DFT results

| crystal | symmetry | theory | remark | result |
|---|---|---|---|---|
| Mn2NiO3 | P-3m1 | DFT (PBEsol) | - | conventional cell volume (Z = 1) 58.74 Å³ |
| triclinic CsRbLi$_2$GeO$_4$ | P-1 | DFT (PBEsol) | - | conventional cell volume 278.7 Å³; number of formula units Z 2 |
| tetragonal Si$_3$C | P-4m2 | vdW-DF3-opt2 | - | conventional cell volume (Z = 1) 59.23 Å³ |
| CO2 | P42/mnm | HSE06+D3 | doubtful: two programs disagree under rVV10 | conventional cell volume 90.97 Å³; number of formula units Z 2 |
| LaCu3 | P21/m | r2SCAN+rVV10 | - | conventional cell volume 553.0 Å³; number of formula units Z 8 |
| cubic Ti$_3$Cu | Pm-3n | r2SCAN meta-GGA | - | conventional cell volume (8 atoms) 123.4 Å³ |
| tetragonal Hf$_2$Pt$_3$ | I4/mmm | r2SCAN meta-GGA | - | conventional cell volume (Z = 2) 176.2 Å³ |
| Ga7NP6 | I-4m2 | r2SCAN meta-GGA | - | conventional cell volume 525.4 Å³; number of atoms in the cell 28 |
| tetragonal MoTi$_3$C$_4$ | I4/mmm | GFN1-xTB (tight binding) | - | conventional cell volume 157.6 Å³; number of atoms in the cell 16; volume per atom 9.847 Å³ |
| B1 SrO | - | DFT (PBE) | - | conventional cell volume (Z = 4) 140.0 Å³; volume per atom 17.50 Å³ |
| cubic Cu$_3$N | - | r2SCAN meta-GGA | - | conventional cell volume (Z = 1) 54.32 Å³ |
| orthorhombic Pd$_2$SO | Fmmm | DFT (PBEsol) | - | conventional cell volume 483.3 Å³; number of atoms in the cell 32; volume per atom 15.10 Å³ |
| orthorhombic LaGeNO$_2$ | Pmma | DFT (PBE) | - | conventional cell volume (Z = 2) 117.9 Å³ |
| orthorhombic Mo$_{10}$Ge$_3$Si$_3$ | Fmm2 | MACE-MPA-0 (machine-learned potential) | - | conventional cell volume 933.6 Å³; number of formula units Z 4; volume per atom 14.59 Å³ |
| tetragonal CsLiHgSe$_2$ | I-4m2 | HSE06 hybrid DFT | - | conventional cell volume (10 atoms) 290.3 Å³ |
| orthorhombic CuPd$_5$AuSn | Amm2 | PET-MAD-S 1.6 (machine-learned potential) | - | conventional cell volume 248.9 Å³; number of atoms in the cell 16 |